Computed values

ordered Hf0.5Zr0.5O2 in P-1, no. 2, Gd-on-Zr substitution (Gd_Zr) by HSE (remark: 4f levels left out) -> transition level above valence band (+1/-1) 0.85 eV, transition level below conduction band (+1/-1) 4.58 eV
Ir3MnBa3O14 in Cm, no. 8 by r²SCAN -> net moment per magnetic atom with spins free to turn 0.20 μB
Ba6P3O in Cmc2_1, no. 36, temp. 300 K by r2SCAN+rVV10 -> frequency below which heat is carried in 100 nm grains (50%) 30 cm-1, frequency below which heat is carried in 100 nm grains (90%) 75 cm-1
Au2B2Se3S in C2 by r²SCAN -> mean Bader charge (Au) 0.12 e, mean Bader charge (B) 0.95 e, mean Bader charge (Se) -0.41 e, mean Bader charge (S) -0.91 e
Sr3In8Ge3 in Immm by r²SCAN -> nearest neighbours (In–Ge) 2.83 Å, nearest neighbours (In–In) 2.87 Å, nearest neighbours (Sr–Ge) 3.28 Å, nearest neighbours (Sr–In) 3.58 Å
RhNiHf2 in P2_1/m, no. 11 by r²SCAN -> plasma frequency 3.81 eV, rms Fermi velocity 3.94 ×10⁵ m/s, resistivity times mean free path 14.1 ×10⁻¹⁶ Ω m², lowest plasma frequency 3.34 eV, highest plasma frequency 4.07 eV, resistivity times mean free path along best axis 12.3 ×10⁻¹⁶ Ω m²
TlLiGeF6 in P312, no. 149 by HSE -> computed band gap 6.4 eV
RhAsTe in P2_13, no. 198, hole-type charge carriers by HSE06 with spin–orbit coupling -> Seebeck coefficient at 900 K (doping 1e+18 per cm³) 519 μV/K, Seebeck coefficient at 900 K (doping 1e+19 per cm³) 488 μV/K, Seebeck coefficient at 900 K (doping 1e+20 per cm³) 298 μV/K, Seebeck coefficient at 900 K (doping 1e+21 per cm³) 129 μV/K
Zr3Zn2In in P4/mmm by r²SCAN -> lowest optical phonon at the zone centre (negative if imaginary) 75.09 cm⁻¹
BiCu2In in Pm, no. 6, at a pressure of 8 GPa by r²SCAN -> lowest optical phonon at the zone centre (negative if imaginary) 80.75 cm⁻¹
NbPuRbO6 in C2, no. 5 by r2SCAN+U -> energy above hull 82 meV/atom, density 4.98 g/cm³
junction between β-In0.25Ga1.75O3 and β-Ga2O3, coherently strained to (010)-oriented β-AlIn0.5Ga0.5O3 by a dielectric-dependent hybrid with spin–orbit coupling (remark: this method failed a lab check: barrier for holes) -> hole barrier from the first layer into the second -0.046 eV